First-principles data

Ca3Y2C10 [C2/m] was studied in r2SCAN, where its optical transmission window width above the lowest-energy plasmon equals 2.21 eV, its hyperbolic bandwidth equals 0.00 eV, its chroma in the L*a*b* color space equals 60, its lightness L* equals 51, its a* value equals 33 and its CIE 1976 colour parameter b* equals 49.